With HSE, we obtain for C9H8OS (P2_12_12_1, No. 19) a theoretical band gap of 4.11 eV.

With r²SCAN, we obtain for Ag3Cl2F6Ir (C2/m, No. 12) a nearest neighbours (Ir–F) of 1.89 Å, a nearest neighbours (Ag–Cl) of 2.46 Å and a nearest neighbours (Ag–F) of 2.51 Å.